Cr8Al3B (space group P422); MACE-MPA-0 (machine-learned potential); unit cell volume (12 atoms): 147.4 Å³; volume per atom: 12.28 Å³
Fr8Pd4SbP3 (space group Imm2); PET-MAD-S 1.6 (machine-learned potential); unit cell volume: 1175 Å³; number of formula units Z: 2; volume per atom: 36.73 Å³
MnNiP (space group P-62m); GGA-PBEsol; unit cell volume: 98.53 Å³; number of formula units Z: 3; volume per atom: 10.95 Å³
Ni4AuCuSn2 (space group Amm2); SevenNet-l3i5 (machine-learned potential); unit cell volume (16 atoms): 227.7 Å³
Ti2Ag (space group P63/mmc); MACE-MPA-0 (machine-learned potential); unit cell volume: 106.0 Å³; number of atoms in the cell: 6
Ru2Ir2CuAl3 (space group R-3m); PET-OMat-S (machine-learned potential); unit cell volume (hexagonal axes): 323.4 Å³; number of atoms in the cell: 24; volume per atom: 13.47 Å³
UTcC2 (space group Pnma); r2SCAN+D3(BJ); unit cell volume (Z = 4): 192.1 Å³; volume per atom: 12.01 Å³
HfZrRuNi (space group P4mm); SevenNet-l3i5 (machine-learned potential); unit cell volume: 68.62 Å³; number of atoms in the cell: 4; volume per atom: 17.15 Å³
rocksalt NaH; RPBE; unit cell volume (8 atoms): 119.4 Å³; volume per atom: 14.92 Å³
Mn3PtN (space group P-4m2); r²SCAN; unit cell volume: 62.72 Å³; number of atoms in the cell: 5
Na2HgGeTe4 (space group I-42m); HSEsol; unit cell volume (16 atoms): 464.6 Å³; volume per atom: 29.04 Å³
2H-LiNbS2; r2SCANh; unit cell volume: 125.8 Å³; number of formula units Z: 2; volume per atom: 15.72 Å³
ordered Mg0.5Cd0.5Se (space group C2/m); r²SCAN; unit cell volume: 348.9 Å³; number of atoms in the cell: 16
CdPd7BrF15 (space group R3); r2SCAN0; unit cell volume (hexagonal axes, Z = 3): 951.1 Å³; volume per atom: 13.21 Å³
NaBeSb (space group P-6m2); HSE; unit cell volume: 71.10 Å³; number of atoms in the cell: 3
Rb2GaAlO4 (space group I-4); r²SCAN; unit cell volume: 254.7 Å³; number of formula units Z: 2